First-principles data

Ba2InAuAs2 in P-6m2 was studied in hybrid DFT (HSE06), where its unit cell volume (6 atoms) equals 178.5 Å³ and its volume per atom equals 29.75 Å³.